Simulation summary

Crystal	Space group	experimental value	Method	Remark	Result
monoclinic Mg<sub>2</sub>NiWO<sub>6</sub>	P2<sub>1</sub>/c	-	r2SCAN+U	-	energy above the convex hull 85 meV per atom; density 6.34 g cm⁻³
orthorhombic silicon disulfide	I2<sub>1</sub>2<sub>1</sub>2<sub>1</sub>	SiS2 (Ibam): cohesive energy = 4.21 eV per atom (heats of formation); SiS2 (orthorhombic, Ibam): density = 2.02 g/cm³	r²SCAN	-	energy above the convex hull 62 meV per atom; cohesive energy of the solid 4.22 eV per atom; density 2.37 g cm⁻³
tetragonal Nb<sub>4</sub>Pt<sub>5</sub>Sn<sub>5</sub>	I-4	-	r²SCAN	-	energy above the convex hull 0.0 meV per atom; cohesive energy of the solid 5.64 eV per atom; density 10.68 g cm⁻³; heat of formation with spin-orbit effects included -0.606 eV per atom
trigonal CdPdNpO<sub>6</sub>	P-31c	-	r²SCAN	-	energy above the convex hull 51 meV per atom; cohesive energy of the solid 4.72 eV per atom; density 7.74 g cm⁻³; heat of formation with spin-orbit effects included -1.806 eV per atom
orthorhombic barium lanthanum indate	Pca2<sub>1</sub>	-	r²SCAN	-	energy above the convex hull 35 meV per atom; cohesive energy of the solid 5.60 eV per atom; density 6.58 g cm⁻³
trigonal RbPuCl<sub>6</sub>	P-31c	-	r2SCAN+rVV10	-	energy above the convex hull 60 meV per atom; cohesive energy of the solid 3.48 eV per atom; density 3.53 g cm⁻³; heat of formation with spin-orbit effects included -1.965 eV per atom
Li2AgF4	C2/c	-	r²SCAN	-	energy above the convex hull 33 meV per atom; cohesive energy of the solid 3.71 eV per atom; density 4.30 g cm⁻³
monoclinic SiI<sub>2</sub>Br	C2/m	-	r2SCAN+rVV10	-	energy above the convex hull 8 meV per atom; cohesive energy of the solid 2.83 eV per atom; density 3.87 g cm⁻³; heat of formation with spin-orbit effects included -0.521 eV per atom
tetragonal LiAgCl<sub>2</sub>	I-42d	-	r²SCAN	-	energy above the convex hull 24 meV per atom; cohesive energy of the solid 3.09 eV per atom; density 3.32 g cm⁻³
Sr2MnNpO6	P21/c	-	r2SCAN+U	-	energy above the convex hull 0.0 meV per atom; density 6.69 g cm⁻³; heat of formation with spin-orbit effects included -3.157 eV per atom
monoclinic NaGeCl<sub>3</sub>	P2<sub>1</sub>/c	-	r2SCAN+rVV10	-	energy above the convex hull 28 meV per atom; cohesive energy of the solid 3.23 eV per atom; density 2.46 g cm⁻³
Li2ReH9	Cm	-	r²SCAN	-	energy above the convex hull 0.0 meV per atom; cohesive energy of the solid 2.90 eV per atom; density 3.55 g cm⁻³; heat of formation with spin-orbit effects included -0.246 eV per atom
monoclinic Cs<sub>5</sub>InCl<sub>6</sub>	C2/m	-	r2SCAN+rVV10	-	energy above the convex hull 73 meV per atom; cohesive energy of the solid 3.26 eV per atom; density 3.46 g cm⁻³
C24H24O2S6	P-1	-	r2SCAN+rVV10	-	energy above the convex hull 155 meV per atom; cohesive energy of the solid 4.81 eV per atom; density 1.52 g cm⁻³
Tl4OBrCl	P21/m	-	r2SCAN+rVV10	-	energy above the convex hull 36 meV per atom; cohesive energy of the solid 3.03 eV per atom; density 7.67 g cm⁻³; heat of formation with spin-orbit effects included -0.798 eV per atom
triclinic Bi<sub>6</sub>FeNb<sub>3</sub>O<sub>18</sub>	P1	-	r2SCAN+U	-	energy above the convex hull 0.0 meV per atom; density 8.12 g cm⁻³; heat of formation with spin-orbit effects included -1.968 eV per atom
Cu3Mo2O8(OH)2	P21/c	density = 4.29 g/cm³ (lindgrenite, calculated from measured unit cell, X-ray cell)	r²SCAN	-	energy above the convex hull 0.0 meV per atom; cohesive energy of the solid 4.74 eV per atom; density 4.33 g cm⁻³
orthorhombic YTaNi<sub>2</sub>Sn<sub>2</sub>	Pmn2<sub>1</sub>	-	r²SCAN	-	energy above the convex hull 0.0 meV per atom; cohesive energy of the solid 5.18 eV per atom; density 8.92 g cm⁻³; heat of formation with spin-orbit effects included -0.525 eV per atom
monoclinic K<sub>2</sub>Pu<sub>2</sub>O<sub>7</sub>	C2/c	-	r²SCAN	-	energy above the convex hull 40 meV per atom; cohesive energy of the solid 5.15 eV per atom; density 6.22 g cm⁻³; heat of formation with spin-orbit effects included -2.682 eV per atom
rhombohedral (CH<sub>6</sub>N<sub>3</sub>)(BF<sub>4</sub>)	R3m	-	r2SCAN+rVV10	-	energy above the convex hull 8 meV per atom; cohesive energy of the solid 4.41 eV per atom; density 1.89 g cm⁻³
tetragonal Tl<sub>2</sub>GeBr<sub>2</sub>F<sub>2</sub>	I4/mmm	-	r²SCAN	-	energy above the convex hull 129 meV per atom; cohesive energy of the solid 3.17 eV per atom; density 6.58 g cm⁻³; heat of formation with spin-orbit effects included -1.336 eV per atom
cubic barium neodymium niobate	Fm-3m	density = 6.534 g/cm³	r²SCAN	4f levels left out	energy above the convex hull 17 meV per atom; density 6.28 g cm⁻³
monoclinic KMoSbO<sub>5</sub>	P2<sub>1</sub>/c	-	r²SCAN	-	energy above the convex hull 0.0 meV per atom; cohesive energy of the solid 4.90 eV per atom; density 3.94 g cm⁻³; heat of formation with spin-orbit effects included -1.987 eV per atom
LiRuF4	P21/c	-	r²SCAN	-	energy above the convex hull 34 meV per atom; cohesive energy of the solid 4.21 eV per atom; density 4.57 g cm⁻³